{"formula": "LiMnPO4", "sg": "Cmcm, no. 63", "case": "at 600 K", "xc": "r²SCAN+U", "lattice thermal conductivity κ_L of an individual 100 nm crystallite along the a axis [W/(m K)]": 2.9, "intragrain lattice thermal conductivity along b for a grain size of 100 nm [W/(m K)]": 2.5, "phonon thermal conductivity in the c direction inside one 100 nm grain [W/(m K)]": 3.0}
{"formula": "Ag2Cr2RhS6", "sg": "C2/m, no. 12", "case": "at 300 K", "xc": "r²SCAN", "remark": "metallic, and in good metals electrons carry most of the heat; the lattice part leaves out scattering by electrons, so may be too high", "lattice thermal conductivity κ_L of an individual 100 nm crystallite along the a axis [W/(m K)]": 2.8, "intragrain lattice thermal conductivity along b for a grain size of 100 nm [W/(m K)]": 2.8, "phonon thermal conductivity in the c direction inside one 100 nm grain [W/(m K)]": 2.8}
{"formula": "Ba2Ge2Se5", "sg": "Pnma, no. 62", "case": "at 300 K", "xc": "r²SCAN+rVV10", "lattice thermal conductivity κ_L of an individual 100 nm crystallite along the a axis [W/(m K)]": 0.78, "intragrain lattice thermal conductivity along b for a grain size of 100 nm [W/(m K)]": 0.73, "phonon thermal conductivity in the c direction inside one 100 nm grain [W/(m K)]": 0.74}
{"formula": "Ca10(PO4)6S", "sg": "P-3, no. 147", "case": "at 300 K", "xc": "r²SCAN", "lattice thermal conductivity κ_L of an individual 100 nm crystallite along the a axis [W/(m K)]": 1.1, "intragrain lattice thermal conductivity along b for a grain size of 100 nm [W/(m K)]": 1.1, "phonon thermal conductivity in the c direction inside one 100 nm grain [W/(m K)]": 1.6}
{"formula": "Ca4RhO6", "sg": "R-3c, no. 167", "case": "at 600 K", "xc": "r²SCAN", "lattice thermal conductivity κ_L of an individual 100 nm crystallite along the a axis [W/(m K)]": 1.9, "intragrain lattice thermal conductivity along b for a grain size of 100 nm [W/(m K)]": 1.9, "phonon thermal conductivity in the c direction inside one 100 nm grain [W/(m K)]": 2.9}
{"formula": "CaLa2S4", "sg": "I-42d, no. 122", "case": "at 300 K", "xc": "r²SCAN", "lattice thermal conductivity κ_L of an individual 100 nm crystallite along the a axis [W/(m K)]": 1.3, "intragrain lattice thermal conductivity along b for a grain size of 100 nm [W/(m K)]": 1.3, "phonon thermal conductivity in the c direction inside one 100 nm grain [W/(m K)]": 1.2}
{"formula": "Li4SrP2", "sg": "R-3m, no. 166", "case": "at 300 K", "xc": "r²SCAN", "lattice thermal conductivity κ_L of an individual 100 nm crystallite along the a axis [W/(m K)]": 3.2, "intragrain lattice thermal conductivity along b for a grain size of 100 nm [W/(m K)]": 3.2, "phonon thermal conductivity in the c direction inside one 100 nm grain [W/(m K)]": 1.6}
{"formula": "NaSmGeO4", "sg": "Pnma, no. 62", "case": "at 600 K", "xc": "r²SCAN", "lattice thermal conductivity κ_L of an individual 100 nm crystallite along the a axis [W/(m K)]": 1.5, "intragrain lattice thermal conductivity along b for a grain size of 100 nm [W/(m K)]": 2.0, "phonon thermal conductivity in the c direction inside one 100 nm grain [W/(m K)]": 1.5}
{"formula": "ZnTeO4", "sg": "P2/c, no. 13", "case": "at 300 K", "xc": "r²SCAN", "lattice thermal conductivity κ_L of an individual 100 nm crystallite along the a axis [W/(m K)]": 4.2, "intragrain lattice thermal conductivity along b for a grain size of 100 nm [W/(m K)]": 3.6, "phonon thermal conductivity in the c direction inside one 100 nm grain [W/(m K)]": 4.9}
{"formula": "PrAlO3", "sg": "R-3c", "case": "at 300 K", "xc": "r²SCAN", "lattice thermal conductivity κ_L of an individual 100 nm crystallite along the a axis [W/(m K)]": 6.0, "intragrain lattice thermal conductivity along b for a grain size of 100 nm [W/(m K)]": 6.0, "phonon thermal conductivity in the c direction inside one 100 nm grain [W/(m K)]": 8.3}
{"formula": "CaSc2TiO6", "sg": "R3, no. 146", "case": "at 300 K", "xc": "r²SCAN", "lattice thermal conductivity κ_L of an individual 100 nm crystallite along the a axis [W/(m K)]": 4.7, "intragrain lattice thermal conductivity along b for a grain size of 100 nm [W/(m K)]": 4.7, "phonon thermal conductivity in the c direction inside one 100 nm grain [W/(m K)]": 4.5}
{"formula": "Cu2PdO4", "sg": "P-1, no. 2", "case": "at 300 K", "xc": "r²SCAN", "lattice thermal conductivity κ_L of an individual 100 nm crystallite along the a axis [W/(m K)]": 11, "intragrain lattice thermal conductivity along b for a grain size of 100 nm [W/(m K)]": 7.7, "phonon thermal conductivity in the c direction inside one 100 nm grain [W/(m K)]": 8.4}
{"formula": "Zn3MnSe4", "sg": "I-42m, no. 121", "case": "at 600 K", "xc": "r²SCAN", "lattice thermal conductivity κ_L of an individual 100 nm crystallite along the a axis [W/(m K)]": 3.3, "intragrain lattice thermal conductivity along b for a grain size of 100 nm [W/(m K)]": 3.3, "phonon thermal conductivity in the c direction inside one 100 nm grain [W/(m K)]": 3.2}
{"formula": "NaGaO2", "sg": "R-3m, no. 166", "case": "at 300 K", "xc": "r²SCAN", "lattice thermal conductivity κ_L of an individual 100 nm crystallite along the a axis [W/(m K)]": 11, "intragrain lattice thermal conductivity along b for a grain size of 100 nm [W/(m K)]": 11, "phonon thermal conductivity in the c direction inside one 100 nm grain [W/(m K)]": 4.7}
{"formula": "Ag2CuInS4", "sg": "I-4, no. 82", "case": "at 300 K", "xc": "r²SCAN", "remark": "metallic, and in good metals electrons carry most of the heat; the lattice part leaves out scattering by electrons, so may be too high", "lattice thermal conductivity κ_L of an individual 100 nm crystallite along the a axis [W/(m K)]": 1.7, "intragrain lattice thermal conductivity along b for a grain size of 100 nm [W/(m K)]": 1.7, "phonon thermal conductivity in the c direction inside one 100 nm grain [W/(m K)]": 1.6}
{"formula": "BaRh2Ge4S6", "sg": "Pbca, no. 61", "case": "at 300 K", "xc": "r²SCAN", "lattice thermal conductivity κ_L of an individual 100 nm crystallite along the a axis [W/(m K)]": 2.8, "intragrain lattice thermal conductivity along b for a grain size of 100 nm [W/(m K)]": 1.4, "phonon thermal conductivity in the c direction inside one 100 nm grain [W/(m K)]": 2.3}
{"formula": "2H-CsNiF3", "case": "at 300 K", "xc": "r²SCAN+U", "lattice thermal conductivity κ_L of an individual 100 nm crystallite along the a axis [W/(m K)]": 0.76, "intragrain lattice thermal conductivity along b for a grain size of 100 nm [W/(m K)]": 0.76, "phonon thermal conductivity in the c direction inside one 100 nm grain [W/(m K)]": 9.5}
{"formula": "BaSr4O5", "sg": "C2/m, no. 12", "case": "at 300 K", "xc": "r²SCAN", "lattice thermal conductivity κ_L of an individual 100 nm crystallite along the a axis [W/(m K)]": 2.6, "intragrain lattice thermal conductivity along b for a grain size of 100 nm [W/(m K)]": 3.4, "phonon thermal conductivity in the c direction inside one 100 nm grain [W/(m K)]": 2.5}
{"formula": "HfSnS4", "sg": "P2/m", "case": "at 300 K", "xc": "r²SCAN+rVV10", "lattice thermal conductivity κ_L of an individual 100 nm crystallite along the a axis [W/(m K)]": 2.8, "intragrain lattice thermal conductivity along b for a grain size of 100 nm [W/(m K)]": 5.6, "phonon thermal conductivity in the c direction inside one 100 nm grain [W/(m K)]": 0.72}
{"formula": "Ba2NiFe10Sn2O22", "sg": "P-3m1, no. 164", "case": "at 600 K", "xc": "r²SCAN+U", "lattice thermal conductivity κ_L of an individual 100 nm crystallite along the a axis [W/(m K)]": 2.5, "intragrain lattice thermal conductivity along b for a grain size of 100 nm [W/(m K)]": 2.5, "phonon thermal conductivity in the c direction inside one 100 nm grain [W/(m K)]": 1.4}
{"formula": "Ca5Sb2Te2", "sg": "Cmce", "case": "at 300 K", "xc": "r²SCAN+rVV10", "lattice thermal conductivity κ_L of an individual 100 nm crystallite along the a axis [W/(m K)]": 0.87, "intragrain lattice thermal conductivity along b for a grain size of 100 nm [W/(m K)]": 0.79, "phonon thermal conductivity in the c direction inside one 100 nm grain [W/(m K)]": 0.93}
{"formula": "Ba2SrBi2", "sg": "P-3m1, no. 164", "case": "at 300 K", "xc": "r²SCAN+rVV10", "lattice thermal conductivity κ_L of an individual 100 nm crystallite along the a axis [W/(m K)]": 0.63, "intragrain lattice thermal conductivity along b for a grain size of 100 nm [W/(m K)]": 0.63, "phonon thermal conductivity in the c direction inside one 100 nm grain [W/(m K)]": 0.75}
{"formula": "BaSr4Au2O8", "sg": "I4/mmm, no. 139", "case": "at 300 K", "xc": "r²SCAN", "lattice thermal conductivity κ_L of an individual 100 nm crystallite along the a axis [W/(m K)]": 2.7, "intragrain lattice thermal conductivity along b for a grain size of 100 nm [W/(m K)]": 2.7, "phonon thermal conductivity in the c direction inside one 100 nm grain [W/(m K)]": 3.6}
{"formula": "Ca2(Se2O5)(SeO3)", "sg": "P-1, no. 2", "case": "at 600 K", "xc": "r²SCAN", "lattice thermal conductivity κ_L of an individual 100 nm crystallite along the a axis [W/(m K)]": 0.98, "intragrain lattice thermal conductivity along b for a grain size of 100 nm [W/(m K)]": 0.70, "phonon thermal conductivity in the c direction inside one 100 nm grain [W/(m K)]": 0.93}